ThMnRbSe3 (Cmcm)
functional: r2SCAN+rVV10
net moment: 0.7 μB per atom

ordered InTe0.5Se2.5 (P21212)
functional: r2SCAN+rVV10
net moment: 0.0 μB per atom